GGA-PBE gives In3Li5O4 [Pm] a unit cell volume of 186.3 Å³, a number of atoms in the cell of 12 and a volume per atom of 15.53 Å³.
r2SCAN meta-GGA predicts that Ru3O8 [P21/c] has a conventional cell volume (Z = 2) of 236.5 Å³.
r2SCAN meta-GGA predicts that CsAuC2 [P42/mmc] has a unit cell volume of 238.4 Å³ and a number of formula units Z of 2.
N12 predicts that SrFe2O6 [P6_3/mcm] (remark: not the ground state) has a volume of the conventional unit cell (Z = 2) of 219.9 Å³ and a volume per atom of 12.22 Å³.
r2SCAN meta-GGA gives Ba2YAg5Se6 [C2/m] a unit cell volume (Z = 2) of 723.8 Å³.
GGA-PBE gives cubic aluminum antimonide a unit cell volume of 241.0 Å³ and a number of formula units Z of 4.
r2SCAN+U predicts that Ni8CrNb15O48 [P1] has a conventional cell volume of 797.0 Å³, a number of formula units Z of 1 and a volume per atom of 11.07 Å³.
MACE-MPA-0 (machine-learned potential) gives TiNbRu4 [F-43m] a conventional cell volume of 371.5 Å³, a number of formula units Z of 4 and a volume per atom of 15.48 Å³.
PET-OMat-S (machine-learned potential) gives indium antimonate (InSbO4) [Cmcm] a cell volume of 365.0 Å³ and a number of atoms in the cell of 24.
HSE06 hybrid DFT gives Cu4Si2SeS5 [Cm] a unit cell volume of 440.1 Å³, a number of formula units Z of 2 and a volume per atom of 18.34 Å³.
PET-MAD-S 1.6 (machine-learned potential) gives SbSe [Fm-3m] a volume of the unit cell (8 atoms) of 211.0 Å³.
MACE-MPA-0 (machine-learned potential) gives Sc2AsTe [R-3m] a cell volume (hexagonal axes, 12 atoms) of 276.6 Å³.
r2SCAN meta-GGA gives Zr4BN3 [Pm-3m] a cell volume V (8 atoms) of 101.0 Å³.
r2SCAN+rVV10 predicts that Ba11InSb2As7 [Iba2] has a unit cell volume (84 atoms) of 2927 Å³ and a volume per atom of 34.84 Å³.
r2SCAN+rVV10 predicts that FeTaSe3 [P2_1/m] has a volume of the conventional unit cell (10 atoms) of 219.2 Å³.
GGA-PBEsol gives vacancy-ordered double perovskite cesium hexachlorostannate [Fm-3m] a unit-cell volume (Z = 4) of 1108 Å³.